Simulation summary

| Compound | Functional | Remark | Result |
|---|---|---|---|
| WSe2, doped with 10^17.5 cm⁻³ P, grown at 1025 °C with anion share 0.5 | VASP (PBEsol) | - | log10 of the holes per cm³ 17.12; acceptor level 0.129 eV; supersaturation -0.577 eV |
| GaSe, doped with 10^17.5 cm⁻³ Zn, grown at 700 °C with anion share 1 | VASP (PBEsol) | - | log10 of the holes per cm³ 17.29; acceptor level 0.0894 eV; log10 of the compensating charge per cm³ 15.63; supersaturation -0.108 eV |
| GaSb grown at 400 °C (anion share 0.4) with Zn at a doping level of 10^18.82 cm⁻³ | VASP (PBEsol with hybrid band edges) | - | log10 of the holes per cm³ 18.82; log10 of the compensating charge per cm³ 13.49; log10 of the solubility per cm³ 19.90; supersaturation -0.345 eV |
| Cu2O, doped with 10^15 cm⁻³ Sr, grown at 860 °C with anion share 1 and 10^0 bar of hydrogen, annealed at 500 °C | Our DFT code (r²SCAN) | hydrogen from H2 or its compound with the anion, whichever gives it the lower chemical potential | log10 of the holes per cm³ 20.23; log10 of the compensating charge per cm³ 15.97 |
| ZnTe–CdTe alloy (35% CdTe) doped with As to 10^17.8 cm⁻³ and grown at 1000 °C at anion share 0.25 | VASP (PBEsol with hybrid band edges) | - | log10 of the holes per cm³ 17.64; acceptor level 0.0577 eV; log10 of the compensating charge per cm³ 16.03; supersaturation -0.776 eV |
| CuI, doped with 10^18.5 cm⁻³ Se, grown at 350 °C with anion share 0.6 | VASP (PBEsol with hybrid band edges) | - | log10 of the holes per cm³ 18.89; log10 of the solubility per cm³ 16.79; supersaturation 0.107 eV |
| WS2 grown at 1100 °C (anion share 0.83) with Nb at a doping level of 10^19.8 cm⁻³ | Our DFT code (r²SCAN) | - | log10 of the holes per cm³ 19.80; acceptor level 0.110 eV; log10 of the solubility per cm³ 20.87; supersaturation -0.709 eV |